[r²SCAN] Ir₆CoCr (space group P6̄m2): energy above hull = 57 meV/atom, cohesive energy = 6.45 eV/atom, states at Fermi level = 0.75 per eV per atom, unenhanced Sommerfeld coefficient = 14.16 mJ/(mol K²), density = 19.22 g/cm³, formation energy with spin-orbit coupling = -0.082 eV/atom
[r²SCAN+rVV10] ZnZrBaAs₃ (space group P2₁/m): energy above hull = 92 meV/atom, cohesive energy = 4.14 eV/atom, states at Fermi level = 0.40 per eV per atom, unenhanced Sommerfeld coefficient = 5.64 mJ/(mol K²), density = 5.73 g/cm³
[r²SCAN] NbRu2Cu (space group P4/mmm): energy above hull = 87 meV/atom, cohesive energy = 5.84 eV/atom, states at Fermi level = 0.86 per eV per atom, unenhanced Sommerfeld coefficient = 8.12 mJ/(mol K²), density = 10.61 g/cm³
[r²SCAN] Sc8Ru2Sn (space group Imm2): energy above hull = 64 meV/atom, cohesive energy = 4.77 eV/atom, states at Fermi level = 0.53 per eV per atom, unenhanced Sommerfeld coefficient = 13.9 mJ/(mol K²), density = 4.81 g/cm³, formation energy with spin-orbit coupling = -0.401 eV/atom
[r²SCAN] WGd₃B₇ (space group Cmcm): energy above hull = 10 meV/atom, cohesive energy = 6.32 eV/atom, states at Fermi level = 0.17 per eV per atom, unenhanced Sommerfeld coefficient = 4.5 mJ/(mol K²), density = 9.04 g/cm³, formation energy with spin-orbit coupling = -0.559 eV/atom
[r²SCAN+U] Ta₃CrSr₄O₁₂ (space group Im3̄m): energy above hull = 79 meV/atom, states at Fermi level = 0.18 per eV per atom, unenhanced Sommerfeld coefficient = 8.2 mJ/(mol K²), density = 7.41 g/cm³, formation energy with spin-orbit coupling = -3.192 eV/atom
[r²SCAN] Cu₆PdMn (space group P6̄m2): energy above hull = 97 meV/atom, cohesive energy = 3.88 eV/atom, states at Fermi level = 0.36 per eV per atom, unenhanced Sommerfeld coefficient = 6.80 mJ/(mol K²), density = 9.10 g/cm³
[r²SCAN] MnTbB₄ (space group Pbam): energy above hull = 0.0 meV/atom, states at Fermi level = 0.25 per eV per atom, unenhanced Sommerfeld coefficient = 3.60 mJ/(mol K²), density = 7.28 g/cm³, net moment without 4f moments = 0.00 μB per formula unit
[r²SCAN+rVV10] Sn₂CuSb₃ (space group Cc): energy above hull = 39 meV/atom, cohesive energy = 3.21 eV/atom, states at Fermi level = 0.05 per eV per atom, unenhanced Sommerfeld coefficient = 0.78 mJ/(mol K²), density = 5.90 g/cm³, formation energy with spin-orbit coupling = 0.030 eV/atom
[r²SCAN] SnZn₃ (space group P1̄): energy above hull = 78 meV/atom, cohesive energy = 1.84 eV/atom, states at Fermi level = 0.25 per eV per atom, unenhanced Sommerfeld coefficient = 2.32 mJ/(mol K²), density = 6.78 g/cm³, formation energy with spin-orbit coupling = 0.080 eV/atom
[r²SCAN+rVV10] Mn₂Te₃ (space group C2/m): energy above hull = 13 meV/atom, cohesive energy = 3.35 eV/atom, states at Fermi level = 0.31 per eV per atom, unenhanced Sommerfeld coefficient = 3.65 mJ/(mol K²), density = 6.20 g/cm³, formation energy with spin-orbit coupling = -0.458 eV/atom
[r²SCAN] InPdNiMg (space group F4̄3m): energy above hull = 53 meV/atom, cohesive energy = 3.63 eV/atom, states at Fermi level = 0.47 per eV per atom, unenhanced Sommerfeld coefficient = 4.40 mJ/(mol K²), density = 8.12 g/cm³